Calculated properties

## GaGeTe3 in R-3
HSE06 hybrid DFT results
calculated band gap: 0.8 eV